{"formula": "Ca1 Ge2 Li1 Ni2", "sg": "Pmn2_1, No. 31", "xc": "r²SCAN", "cell volume V (12 atoms) [Å³]": 192.0}
{"formula": "Hf1 O4 W1", "sg": "Cmmm, No. 65", "xc": "revPBE", "cell volume V (Z = 2) [Å³]": 148.6}
{"formula": "Ba1 P2 Pt1", "sg": "P2/m, No. 10", "xc": "r²SCAN", "cell volume V (4 atoms) [Å³]": 93.73}
{"formula": "cotunnite-type calcium hydride", "xc": "PET-OMat (a learned potential that was trained on PBE), at its own relaxed structure and not DFT's", "cell volume V (12 atoms) [Å³]": 142.6}
{"formula": "TaAl", "sg": "Cmmm", "xc": "rev-vdW-DF2", "cell volume V (Z = 2) [Å³]": 66.70, "volume per atom [Å³]": 16.67}
{"formula": "LiN3", "sg": "R-3m", "xc": "PBEsol+D3(BJ)", "cell volume V (hexagonal axes, 12 atoms) [Å³]": 126.0, "volume per atom [Å³]": 10.50}
{"formula": "Hf2 In1 N3 Sc2", "sg": "P6_3/mmc, No. 194", "xc": "r²SCAN", "cell volume V (16 atoms) [Å³]": 224.6}
{"formula": "Ba2 O6 Ta1 Zn1", "sg": "Fm-3m, No. 225", "xc": "r2SCAN+rVV10", "cell volume V [Å³]": 536.8, "number of atoms in the cell": 40}